{"formula": "TlPbTe2Cl2", "sg": "P4mm", "case": "wavelength: 1550, thickness: 10", "xc": "r²SCAN", "least plasma energy over polarisations [eV]": 0.08, "ratio of the second-greatest to the greatest of the three principal plasma energies": 1, "width of the clear window above the lowest plasmon [eV]": 0.00, "reflectance at 1550 nm [%]": 70, "plasmonic quality −ε1/ε2 at 1550 nm": 3.82, "lightness L*": 72}
{"formula": "Ba2NbO2F3", "sg": "I-4m2", "case": "wavelength: 633, thickness: 10", "xc": "r2SCAN+rVV10", "least plasma energy over polarisations [eV]": 0.16, "width of the clear window above the lowest plasmon [eV]": 0.00, "reflectance at 633 nm [%]": 25, "plasmonic quality −ε1/ε2 at 633 nm": 0.00, "lightness L*": 54, "redness a*": 1}
{"formula": "Sr2Mg7P", "sg": "P-3", "case": "wavelength: 633, thickness: 10", "xc": "r²SCAN", "least plasma energy over polarisations [eV]": 0.46, "ratio of the second-greatest to the greatest of the three principal plasma energies": 1, "reflectance at 633 nm [%]": 83, "plasmonic quality −ε1/ε2 at 633 nm": 0.95, "lightness L*": 93, "redness a*": -1}
{"formula": "Hg4ZrCl5", "sg": "Amm2", "case": "wavelength: 633, thickness: 10", "xc": "r2SCAN+rVV10", "least plasma energy over polarisations [eV]": 0.23, "width of the clear window above the lowest plasmon [eV]": 0.00, "reflectance at 633 nm [%]": 35, "plasmonic quality −ε1/ε2 at 633 nm": 0.00, "lightness L*": 66, "redness a*": -1}
{"formula": "LiMgIn4", "sg": "P4/mmm", "case": "wavelength: 300, thickness: 10", "xc": "GGA-PBE", "least plasma energy over polarisations [eV]": 7.31, "reflectance at 300 nm [%]": 83, "plasmonic quality −ε1/ε2 at 300 nm": 3.33, "lightness L*": 94, "redness a*": 0.00, "yellowness b*": 1}
{"formula": "Na9Ga25N25", "sg": "P3m1", "case": "wavelength: 1064, thickness: 10", "xc": "GGA-PBEsol", "least plasma energy over polarisations [eV]": 0.00, "ratio of the second-greatest to the greatest of the three principal plasma energies": 1, "width of the clear window above the lowest plasmon [eV]": 1.11, "reflectance at 1064 nm [%]": 71, "plasmonic quality −ε1/ε2 at 1064 nm": 1.12, "lightness L*": 34}
{"formula": "Pt3Ga2Al3Si", "sg": "Imm2", "case": "wavelength: 532, thickness: 10", "xc": "GGA-PBEsol", "least plasma energy over polarisations [eV]": 6.25, "reflectance at 532 nm [%]": 57, "plasmonic quality −ε1/ε2 at 532 nm": 0.93, "lightness L*": 83, "redness a*": 5, "yellowness b*": 33}
{"formula": "NiCu4Al2", "sg": "R-3m", "case": "wavelength: 800, thickness: 10", "xc": "GGA-PBEsol", "least plasma energy over polarisations [eV]": 7.02, "ratio of the second-greatest to the greatest of the three principal plasma energies": 1, "reflectance at 800 nm [%]": 84, "plasmonic quality −ε1/ε2 at 800 nm": 2.37, "lightness L*": 76, "redness a*": 9}